Simulation summary

Formula; Functional; Remark; εs
a-GeTeSe (atomic ratio Ge:Te:Se = 48:36:16); r2SCAN meta-GGA; a learned potential made the glass; 30.0